Calculated properties

compound; symmetry; functional; result
La10Si8N3; P-62m, hexagonal; r²SCAN; conventional cell volume (21 atoms) 502.9 Å³
ordered Mg2.5Zn2.5Au; Pm, monoclinic; PBEsol; "unit cell volume (12 atoms) 213.6 Å³; volume per atom 17.80 Å³"
Cu15In8GaAl8S32; P-4, tetragonal; r²SCANh; "volume of the unit cell (64 atoms) 1287 Å³; volume per atom 20.11 Å³"
LiMg6AlO8; P4/mmm, tetragonal; PET-OMat-S+D3(BJ) (machine-learned potential); conventional cell volume (Z = 1) 144.7 Å³
hexagonal ZrO; P-62m; r²SCAN; unit-cell volume (6 atoms) 77.22 Å³
CaMg3(CO3)4; R-3, rhombohedral; r²SCAN; "unit cell volume (hexagonal axes, Z = 3) 597.6 Å³; volume per atom 9.960 Å³"
FePtNi2; Fm-3m; MACE-MPA-0 (machine-learned potential); volume of the conventional unit cell (16 atoms) 202.9 Å³
ScGeO3; P-31m, trigonal; r²SCAN; "cell volume 140.0 Å³; number of atoms in the cell 10; volume per atom 14.00 Å³"
Ti2AlGaO6; R3, rhombohedral; MACE-MPA-0 (machine-learned potential); "cell volume (hexagonal axes) 303.8 Å³; number of formula units Z 3; volume per atom 10.13 Å³"
TiGeO4; I-4m2, tetragonal; r²SCAN; "unit cell volume 131.7 Å³; number of atoms in the cell 12"
Zn2SeTe; P3m1, trigonal; PBE; "volume of the unit cell 105.5 Å³; number of formula units Z 1"
CuCl; P42/ncm; PET-OMat-S+D3(BJ) (machine-learned potential); "unit-cell volume 161.9 Å³; number of formula units Z 4"